Calculated properties

crystal, symmetry, theory, remark, result
Hf3 O1, R-3c, BEEF-vdW, -, "cell volume V (hexagonal axes, Z = 6) 416.6 Å³"
Mo1 Si1, Cmmm, DFT (PBE), -, cell volume 57.92 Å³; number of atoms in the cell 4
Ti5NbTa2C6, Amm2, PET-OMAD-S (machine-learned potential), -, unit cell volume 323.6 Å³; number of formula units Z 2; volume per atom 11.56 Å³
Li3AcBi2, P-3m1, SevenNet-l3i5 (machine-learned potential), -, volume of the conventional unit cell 159.3 Å³; number of atoms in the cell 6; volume per atom 26.54 Å³
Ta3TiRh4Cu16, P-43m, SevenNet-l3i5 (machine-learned potential), -, volume of the conventional unit cell 307.4 Å³; number of atoms in the cell 24
Ba2 Cd1 O6 Po1, Fm-3m, DFT (r2SCAN), -, conventional cell volume (Z = 4) 622.8 Å³
tistarite (titanium(III) oxide), -, DFT (PBE), -, "conventional cell volume (hexagonal axes, Z = 6) 316.0 Å³"
AgInS2, Fd-3m, DFT (r2SCAN), -, unit cell volume 1274 Å³; number of atoms in the cell 64; volume per atom 19.90 Å³
As3 Cu2 In8 Li2 P1 S8, Pm, DFT (PBEsol), -, unit-cell volume 561.7 Å³; number of atoms in the cell 24; volume per atom 23.40 Å³
Cd1 Mg3 Se4, Pmn2_1, HSE06+D3, -, unit cell volume 413.0 Å³; number of atoms in the cell 16
3R-niobium disulfide, -, optB88-vdW, -, "volume of the conventional unit cell (hexagonal axes, Z = 3) 176.0 Å³"
Ni2 O1 Te1, P4/mmm, CHGNet 0.3.0 (machine-learned potential), not the ground state, unit cell volume 57.66 Å³; number of formula units Z 1
As1 Ca4 P2, I-42d, DFT (r2SCAN), -, unit cell volume (28 atoms) 677.0 Å³
indium suboxide, Pn-3m, DFT (PBE), -, cell volume 134.4 Å³; number of formula units Z 2; volume per atom 22.40 Å³
Bi1 Ga1 Ni2, Pmn2_1, SevenNet-l3i5 (machine-learned potential), -, cell volume V 128.8 Å³; number of atoms in the cell 8
Ca4 Ir1 Sr1, C2/c, DFT (r2SCAN), -, unit cell volume (Z = 4) 943.9 Å³; volume per atom 39.33 Å³
Ca1 Hf3 O9 Pb2, Cmmm, DFT (PBEsol), -, unit-cell volume 413.8 Å³; number of formula units Z 2
rock salt silicon carbide, Fm-3m, DFT (PBE), -, unit cell volume (Z = 4) 66.81 Å³
ZnAs2, P21/c, optB86b-vdW, -, volume of the conventional unit cell 564.2 Å³; number of atoms in the cell 24
Ga1 P3 Sb2, Immm, DFT (r2SCAN), -, volume of the conventional unit cell 242.1 Å³; number of formula units Z 2
Ge1 Sc2 Te4, I-4m2, DFT (r2SCAN), -, conventional cell volume 408.9 Å³; number of atoms in the cell 14
IrRhGa8Al2, I422, OFR2, -, volume of the unit cell (24 atoms) 388.3 Å³; volume per atom 16.18 Å³
Ge1 O8 Sn1 Zr2, Immm, DFT (PBEsol), -, unit cell volume (24 atoms) 283.2 Å³
Cs1 K1 S1 Se1, P3m1, WC, -, cell volume V 146.6 Å³; number of formula units Z 1; volume per atom 36.64 Å³